1. NiMnSbO₆ (P-31c, no. 163): r2SCAN+U (remark: metallic, and in good metals electrons carry most of the heat) bulk over shear modulus 2.32, longitudinal sound speed 6.55 km/s, transverse sound speed 3.42 km/s, mean sound speed 3.83 km/s, Debye temperature 522 K, minimum lattice thermal conductivity 1.6 W/(m K)
2. C2H3KS3 (P21/c): r2SCAN+rVV10 hole density of states mass 12 m_e, effective density of valence states at 300 K 1e+21 per cm³, distance to the next valence band 0.00 eV